First-principles data

When Ag2AuCu2 (Cm, monoclinic) is calculated with r²SCAN, the average DOS within approximately ±0.4 eV of the Fermi level is 0.267 states/eV per atom, the Γ-point frequency of the computational cell's topmost phonon branch is 181.2 cm-1 and the alloy formation enthalpy from the C2/m parent compounds Au3Cu2 and Ag3Cu2 is -26.15 meV atom⁻¹. We ran OFR2 on TiMo2Al (F-43m) and found that its average DOS within approximately ±0.4 eV of the Fermi level is 0.902 states/eV per atom. We ran optB88-vdW on a neutral Cu-on-In antisite in CaCuIn (P31m, trigonal) (27-atom supercell) and found that its average DOS within approximately ±0.4 eV of the Fermi level is 0.564 states/eV per atom. We ran HSE03 on Sn2PbTe3 (P6322, hexagonal) and found that its average DOS within approximately ±0.4 eV of the Fermi level is 0.133 states/eV per atom. When LaAgZn2 (Fm-3m, cubic) is calculated with PBEsol, the average DOS within approximately ±0.4 eV of the Fermi level is 0.446 states/eV per atom. When Ti2TaMoCu2 (P4mm, tetragonal) (superlattice period 1 + 1) is calculated with r2SCAN+SOC, the average DOS within approximately ±0.4 eV of the Fermi level is 0.717 states/eV per atom. We ran SCAN on Pd3Al (R-3m, rhombohedral) and found that its average DOS within approximately ±0.4 eV of the Fermi level is 0.710 states/eV per atom. When a Re substitutional on Zr (3-fold site) in hexagonal zirconium(II) oxide (substitution level 1/18) is calculated with r2SCAN+rVV10, the average DOS within approximately ±0.4 eV of the Fermi level is 0.237 states/eV per atom. We ran vdW-DF3-opt2 on RuCoNi2Si8 (R-3m) and found that its average DOS within approximately ±0.4 eV of the Fermi level is 0.273 states/eV per atom. We ran LDA on AlTe (Fm-3m) and found that its average DOS within approximately ±0.4 eV of the Fermi level is 0.427 states/eV per atom. We ran r²SCAN on HfIr (P4/mmm, tetragonal) and found that its average DOS within approximately ±0.4 eV of the Fermi level is 0.649 states/eV per atom. When Sn substituting for Al in Ta2AlC MAX phase (P63/mmc) (1 in 8) is calculated with r2SCAN+SOC, the average DOS within approximately ±0.4 eV of the Fermi level is 0.327 states/eV per atom. When SnPt3Se8 (C2/m, monoclinic) is calculated with rev-vdW-DF2 (remark: doubtful: it relaxed to a cell whose proportions differ from the given one's by over 8%), the average DOS within approximately ±0.4 eV of the Fermi level is 0.234 states/eV per atom. We ran HSE06 on Fe9Se10 (P-1) and found that its average DOS within approximately ±0.4 eV of the Fermi level is 0.243 states/eV per atom, its electron spin polarization in an energy window around E_F is 58.12 % and its largest local magnetic moment (spin contribution) is 3.565 Bohr magnetons. We ran r²SCAN on a neutral Al-on-Cu antisite (next to 3 Al and 9 Cu) in Ag3Cu2Al3 (P3m1, trigonal) (32-atom supercell) and found that its average DOS within approximately ±0.4 eV of the Fermi level is 0.303 states/eV per atom. When In5GaAs2Sb4 (Pm, monoclinic) (+0.5% uniaxial deformation along [010]) is calculated with PBEsol (remark: doubtful), the average DOS within approximately ±0.4 eV of the Fermi level is 0.468 states/eV per atom.